Computed values

The (110) surface of Pt3Ni2Au (P4/mmm) (7.7 Å film) was studied in PBEsol+DMFT, where its electronic heat capacity coefficient γ equals 51.048 mJ/(mol K²).